Task: estimate the self-consistent phonons (a learned potential corrected by PBEsol, on DFT's structure as the potential relaxed it when warm) result for orthorhombic YWN3 (space group Ama2, orthorhombic) (temperature: 300).
Answer: vibrational entropy at 300 K (SCPH, PBEsol-corrected ML potential) 91.5 J/(mol K) and dynamical stabilization temperature (SCPH, PBEsol-corrected potential) 0.0 K